Compound; Space group; Case; Theory; Remark; Result
Cu2HgSiTe3Se; Cm; -; r2SCAN+rVV10; -; "average phonon frequency of the Cu atoms 124 cm⁻¹; average phonon frequency of the Hg atoms 60 cm⁻¹; average phonon frequency of the Si atoms 318 cm⁻¹; average phonon frequency of the Te atoms 119 cm⁻¹; average phonon frequency of the Se atoms 151 cm⁻¹"
CaCuSn; Pnma, No. 62; -; DFT-r2SCAN; -; "reflectivity for light of wavelength 450 nm 53 %; reflectivity for light of wavelength 550 nm 52 %; reflectivity for light of wavelength 633 nm 44 %; reflectivity for light of wavelength 650 nm 43 %"
Cs2KAl3F12; R-3m, No. 166; free carriers (electrons); HSE06+SOC; -; "thermoelectric power (TEP) at 600 K with doping of 1e+18 per cubic centimetre -492 μV K⁻¹; thermoelectric power (TEP) at 600 K with doping of 1e+19 per cubic centimetre -297 μV K⁻¹; thermoelectric power (TEP) at 600 K with doping of 1e+20 per cubic centimetre -123 μV K⁻¹"
Zr4Ag3Pt5Sn4; P-43m, No. 215; -; PET-OMat-S (machine-learned potential); -; V/N 19.1 Å³ per atom
Mg4Se3S; Pmn21, No. 31; -; DFT-HSE06; -; "electronic dielectric constant 4.10; refractive index n 2.03; Δn 0.027; reflectance in the transparent region below the gap 0.115; electronic dipole polarizability 24.4 Å³ per formula unit"
CsRbH2Se2; P1; -; MACE-MPA-0 (machine-learned potential); doubtful: it relaxed to a cell whose proportions differ from the given one's by over 8%; E_mix (ref. CsHSe and RbHSe, both P-1) 4.733 meV per atom
NbV5; P-3m1, No. 164; +1% uniaxial strain along [0001]; DFT-r2SCAN; -; "electronic DOS in a window of about ±0.2 eV centered on the Fermi energy 1.574 states/eV per atom; ΔE vs. the undeformed cell 0.626 meV per atom; σ_uniaxial (tensile > 0) 0.858 GPa"
C3H5LiO2; P21/c, No. 14; -; r2SCAN+rVV10; -; "in-plane conduction-band effective mass 2.8 m0; density-of-states mass of conduction electrons 4.7 m0; conduction band effective density of states N_c at room temperature 2.6e+20 per cm³; spacing of the two lowest CBs 0.07 eV; effective mass of holes 31 m0; m_h* (∥ layers) 24 m0"
MgCdTe2; Pmc21; -; r2SCAN+rVV10 and r2SCAN; -; "largest squared electromechanical coupling factor for thickness-shear vibration 1.3 %; maximum e_31,f 0.19 C m⁻²; maximum harvesting FOM (e_31,f)²/(ε_0ε_r) 0.5 GPa"
SrPdBr6; R-3m, No. 166; -; rev-vdW-DF2; -; lowest q = 0 optical phonon frequency ν_opt (minus sign if imaginary) -49.75 cm⁻¹
Zr2GaC; P63/mmc; -; DFT-r2SCAN; -; "nearest-neighbour Zr–C distance 2.30 Å; nearest-neighbour Zr–Ga distance 2.98 Å"
CuAgMnSiTe4; I-4; -; PET-OMat-S (machine-learned potential); -; lowest q = 0 optical phonon frequency ν_opt (minus sign if imaginary) 42.22 cm⁻¹
TaMo; C2/m, No. 12; (010) surface plane, 6.8 Å film; HISS+SOC; -; calculated band-gap energy 0.00 eV
ZrS2/MoS2 van der Waals heterostructure; -; -; HSE06 with r2SCAN's spin-orbit shift; -; "calculated bandgap of MoS2 2.07 eV; calculated bandgap of ZrS2 1.98 eV"
B27 TiSi; -; -; G0W0@r2SCAN; -; "G0W0 electron lifetime at 2 eV 6.1 fs; electron IMFP at 2 eV (G0W0) 1.1 nm; electron IMFP at 5 eV (G0W0) 0.5 nm; quasihole lifetime at 2 eV from one-shot GW 7.6 fs; hole λ_inel (2 eV, G₀W₀) 2.14 nm"
Mg2MnPN4; Fmm2; -; MACE-MPA-0 (machine-learned potential); -; Debye temperature (elastic) 679.5 K